DFT results

Crystal	Symmetry	Method	HSE06 band gap of the underlying bands, including spin–orbit coupling [eV]
Pb$_2$SeS	R-3m	r²SCAN's bands fitted to HSE06's (with spin-orbit coupling)	0.30